Formula & Space group & Theory & Mean free-carrier plasma frequency ωpl [eV] \\
\hline
Mo2N & P63/mmc & r2SCAN, from the Fermi surface & 5.09 \\
Au4Zn3Al & No. 166 & r2SCAN, from the Fermi surface & 8.97 \\
Zr2O3 & No. 115 & r2SCAN, from the Fermi surface & 2.05 \\
Sc3TlB & Pm-3m & r2SCAN, from the Fermi surface & 2.89 \\
Ag2HgZn2 & No. 166 & r2SCAN+rVV10, from the Fermi surface & 7.14 \\
Sr2Ru3Ga & No. 166 & r2SCAN, from the Fermi surface & 4.53 \\
Ta3O5F4 & No. 4 & r2SCAN, from the Fermi surface & 2.78 \\